Al(i) in aluminum vanadate (AlVO4) (space group P-1) was studied in r²SCAN with HSE06 band edges, where its (3+/2+) charge transition level above the VBM equals 1.75 eV, its (3+/2+) charge transition level below the CBM equals 2.97 eV, its (2+/+) charge transition level above the VBM equals 3.13 eV, its (2+/+) charge transition level below the CBM equals 1.59 eV, its (+/0) charge transition level above the VBM equals 3.50 eV and its (+/0) charge transition level below the CBM equals 1.21 eV.
Within r²SCAN, CaZn3F8 (space group Cm) (remark: signs depend on the cell's orientation) is found to have a piezoelectric stress constant (e11) of -0.44 C m⁻², a piezoelectric stress constant (e12) of -0.14 C m⁻², a piezoelectric stress constant (e13) of -0.31 C m⁻², a piezoelectric stress constant (e15) of 0.07 C m⁻², a piezoelectric stress constant (e24) of -0.10 C m⁻² and a piezoelectric stress constant (e26) of 0.03 C m⁻².
manganese hexafluorozirconate (MnZrF6) (space group R-3) (constrained to the MnVF6 lattice) was studied in GGA-PBEsol, where its net magnetization equals 0.62 μ_B/atom.
Ir(001) on La2O3(0001) (A-type sesquioxide structure) was studied in r²SCAN+rVV10, where its metal–substrate distance equals 1.95 angstrom.
Se on W's site in WSeS (space group P-6m2) (site 1d at 1/3 2/3 0.5, in the growth that favours it most) was studied in r²SCAN+rVV10 with HSE06 band edges, where its defect formation energy E^f for a mid-gap Fermi level equals 3.60 eV.
Conduction electrons in Ca2MgO3 (space group P-3m1) was studied in r²SCAN + spin-orbit coupling, where its 300 K Seebeck coefficient when doped to 1e+18 carriers per cubic centimeter equals -557 μV/K, its 300 K Seebeck coefficient when doped to 1e+19 carriers per cubic centimeter equals -360 μV/K, its 300 K Seebeck coefficient when doped to 1e+20 carriers per cubic centimeter equals -174 μV/K and its 300 K Seebeck coefficient when doped to 1e+21 carriers per cubic centimeter equals -51 μV/K.
Within HSE06, K3Ba3NbO7 (space group R3) is found to have a formation enthalpy of -2.31 eV per atom.
molybdenum ditelluride (0001) [P6_3/mmc] grown on Ba4As2O(001) [I4/mmm] was studied in r²SCAN+rVV10 with HSE06 band edges, where its valence band offset (MoTe2 relative to Ba4As2O) equals -0.69 eV and its conduction band offset (MoTe2 relative to Ba4As2O) equals -0.61 eV.
Hf2ZrSi2 (space group P4/mbm) was studied in r²SCAN, where its density of states at the Fermi energy including spin-orbit interaction equals 0.69 per eV per atom and its atomization energy per atom with SOC equals 6.24 eV per atom.
Pt8Zn2Al (space group C2/m) was studied in r²SCAN, where its DOS at the Fermi level equals 0.73 per eV per atom.
FrHgF3 (space group Pm-3m) was studied in r²SCAN, where its 5d-projected electron count per Hg site in the occupied bands equals 9.9, its occupied Hg 5d band centre relative to the VBM equals -4.42 eV, its 2p-projected electron count per F site in the occupied bands equals 5.7 and its occupied F 2p band centre relative to the VBM equals -2.58 eV.
Within r²SCAN, the (001) surface of K5Hf12N18 (space group P2/m) is found to have an E_surf of 0.72 J/m2.
Mn(Zn) in silver zinc phosphate (AgZnPO4) (space group P2_1/c) was studied in HSE06 (remark: further charges may be stable), where its (+/0) charge transition level above the VBM equals 0.42 eV and its (+/0) charge transition level below the CBM equals 3.17 eV.
The (100) surface of MgLaCu2Al (space group I-4m2) (6.2 Å film) was studied in TM (remark: doubtful: it includes the strain energy of another functional's geometry), where its E_surf equals 1.34 J/m2.
Within r²SCAN, MnNiPdGa (space group F-43m) is found to have a R(450 nm) of 45 %, a R(550 nm) of 45 %, a R(633 nm) of 48 % and a R(650 nm) of 49 %.
a film of niobium(110) [Im-3m] on GST(0001) [P-3m1] was studied in r²SCAN+rVV10 with HSE06 band edges (remark: this method failed a lab check: a barrier's change between two metals on one substrate), where its n-type Schottky barrier equals -0.09 eV and its p-type Schottky barrier equals 0.43 eV.
Within r²SCAN, hexagonal ZrP (space group P63/mmc) is found to have a net magnetization of 0.00 μ_B/atom.
Rb3GdI6 (space group C2) was studied in r²SCAN+rVV10, where its occupied I 5p band centre relative to the VBM equals -0.80 eV.
Conduction electrons in Ca3In2As4 (space group Pnnm) was studied in HSE06 + spin-orbit coupling, where its largest ratio of power factor to scattering time at 300 K equals 7.5 ×10¹⁰ W/(m K² s), its largest ratio of power factor to scattering time at 600 K equals 18 ×10¹⁰ W/(m K² s) and its largest ratio of power factor to scattering time at 900 K equals 28 ×10¹⁰ W/(m K² s).
Within r²SCAN, RhIr5B4 (space group C2/m) is found to have an absorptive part of the interband relative permittivity at 3 eV of 14 and an absorptive part of the interband relative permittivity at 5 eV of 10.
Within r²SCAN with HSE06 band edges, F(i) in Sr6Al7O16F (space group I-42d) (at the defect's most favorable μ limit) (remark: further charges may be stable) is found to have a defect formation energy E^f for a mid-gap Fermi level of 0.58 eV.
Within HSE06, A-site-ordered perovskite LaCu3Cr4O12 is found to have a theoretical lowest direct bandgap of 1.80 eV.
Within HSE06, orthorhombic gallium(III) selenide (space group Imm2) is found to have a theoretical largest energy gap near the Fermi level of 1.651 eV and a theoretical HOMO-LUMO energy gap ΔEHL of 1.651 eV. In the lab, Ga2Se3 (β, Cc) shows a band gap of 1.98 eV (300 K, electrical).
Ba2ZrTiN4 (space group I-4) was studied in LDA (remark: doubtful: it includes the strain energy of another functional's geometry), where its formation enthalpy equals -1.52 eV per atom.
Within r²SCAN+rVV10, FeTaTe3 (space group P2_1/m) is found to have a sliding energy barrier of 4.28 meV/Å² and a barrier height for layer gliding (at the higher-barrier gap where there are two) of 4.28 meV/Å².
Within r²SCAN+rVV10, C18H13ClN2O2 (space group P-1) is found to have a H–O nearest-neighbor distance of 0.97 angstrom, a H–N nearest-neighbor distance of 1.05 angstrom, a C–H nearest-neighbor distance of 1.08 angstrom, a C–O nearest-neighbor distance of 1.21 angstrom, a C–N nearest-neighbor distance of 1.33 angstrom and a shortest C–C distance of 1.38 angstrom.
Within r²SCAN, ScHfZr3 (space group Cm) (under biaxial strain of +2.4% in the (001) plane) is found to have a lowest zone-center optical phonon frequency (negative if imaginary) of 83.03 cm^-1.
Within vdW-DF2, Nb2Ru (space group P-3m1) is found to have a density of states within about 0.2 eV of the Fermi energy of 0.528 states/eV per atom.
Within r²SCAN, a (118)-oriented ScCoNiSi3 surface (space group I4/mmm) (NM calculation) is found to have a work function of 4.65 eV.
Within r²SCAN+rVV10, rubidium copper trichloride (RbCuCl3) (space group Pbcn) is found to have an electron effective mass along the b axis of 8.3 m_e and a me*[001] of 14 m_e.
C13H12O4 (space group P2_1) was studied in HSE06, where its theoretical lowest direct bandgap equals 4.03 eV and its theoretical band gap with SOC equals 3.78 eV.
Within HSE06, C6H4BrNO2 (space group P2_1/c) is found to have a theoretical lowest direct bandgap of 4.41 eV and a theoretical band gap with SOC of 4.27 eV.